{"formula": "P42/nmc HfO2(001), distorted by relaxation, on Im-3m Mo(100)", "xc": "r²SCAN+rVV10", "remark": "this method missed its lab check", "ion-clamped dielectric constant of the film perpendicular to its plane": 4.53}
{"formula": "LaOCl(001) [P4/nmm] on Rh(100) [Fm-3m]", "xc": "r²SCAN+rVV10", "remark": "this method missed its lab check", "ion-clamped dielectric constant of the film perpendicular to its plane": 3.94}
{"formula": "P41212 SiO2(101) on monolayer ZrS2", "xc": "r²SCAN+rVV10", "remark": "this method missed its lab check", "ion-clamped dielectric constant of the film perpendicular to its plane": 2.26}